FeF3 [I41/amd] | r²SCAN+U | highest magnetic moment on any atom 4.07 μ_B | net magnetization 0.00 T | energy of the lowest non-ferromagnetic order relative to the ferromagnetic state -143 meV per magnetic atom [experiment: FeF3 (R-3c): saturation magnetisation = 0.004 T (300 K, weak net moment of antiferromagnet); FeF3 (pyrochlore, Fd-3m): ordered moment = 3.32 μB (for Fe, neutron diffraction)]
tetragonal Sb1 Ti3 [I4/mcm, no. 140] | DFT-r2SCAN | shear modulus μ 61.2 GPa | modulus of elasticity 156 GPa | transverse contraction ratio 0.27 | density 6.05 g/cc | modulus of hydrostatic compression 113 GPa | universal anisotropy index (5G_V/G$_R$ + K$_V$/K$_R$ − 6) 0.53
CaZrSb [P4/nmm] | r²SCAN+rVV10 | λ at the reflectance dip 600 nm | dip reflectivity R$_{dip}$ 30 %
hcp Ti, shear strain of +1.5% between the [11$\bar{2}$0] and [1$\bar{1}$00] directions | DFT-r2SCAN | softest optical mode frequency at q = 0 (negative if unstable) 145.7 cm-1
K2Na3B3 [I4/mmm] | DFT-r2SCAN | formation energy per atom 0.02 eV atom⁻¹
Au1 Cu2 Sn4, (0001) surface slab, ~9 Å thick, indexed on the ordered crystal's axes, outermost Sn replaced by In | DFT-PBEsol (remark: doubtful) | WF 3.82 eV
ScNi5Ge2 [Immm] | DFT-r2SCAN | minimum Ni–Ge interatomic distance 2.28 Å | minimum Sc–Ge interatomic distance 2.82 Å
phenacite-type Ge$_3$N$_4$, substitutional Al on the Ge site | DFT-HSE06 (remark: further charges may be stable) | (0/1-) level relative to the valence band maximum 0.77 eV | (0/1-) level's depth below the conduction band minimum 2.94 eV
monoclinic O6 Pm1 Pr2 Rb3 [C2/m, no. 12] | DFT-r2SCAN (remark: 4f levels left out) | energy above hull (E$_{hull}$) 1 meV/atom | density 5.66 g/cc
junction between AgNbO$_3$ and BiGa$_{0.25}$Sc$_{0.75}$O$_3$, (001) orientation, at the in-plane lattice constant of SrTiO$_3$ | a dielectric-dependent hybrid + spin-orbit coupling (remark: this method failed a lab check: barrier for electrons) | barrier height for electrons going from AgNbO$_3$ to BiGa$_{0.25}$Sc$_{0.75}$O$_3$ 1.349 eV
SbSeS5 [P1] | r²SCAN + spin-orbit coupling | spin splitting of the valence band 36 meV | linear spin-splitting coefficient for holes 0.22 eV Å | energy separation of the spin-split conduction bands 33 meV
KNaMg2Cl6 [C2/c] | r²SCAN+rVV10 | mean atomic volume 27.8 Å³/atom
orthorhombic Co1 Pd2 Sc5 [Pbam, no. 55] | DFT-r2SCAN | mean atoms-in-molecules (AIM) basin volume for Sc 12.5 Å^3 | mean atoms-in-molecules (AIM) basin volume for Co 27.5 Å^3 | mean atoms-in-molecules (AIM) basin volume for Pd 30.2 Å^3
Co2FeO4 [Imma] | r²SCAN+U | elastic constant C$_{11}$ 300 GPa | elastic constant C$_{12}$ 100 GPa | elastic constant C$_{13}$ 147 GPa | elastic constant C$_{22}$ 310 GPa | elastic constant C$_{23}$ 157 GPa | elastic constant C$_{33}$ 257 GPa
tetragonal Li4 Np1 O5 [I4/m, no. 87] | DFT-HSE06 | calculated min. direct gap 4.14 eV | calculated band gap with SOC 3.68 eV
MgPt2Sn2 [Pmmn] | r²SCAN+rVV10 | formation energy per atom -0.64 eV atom⁻¹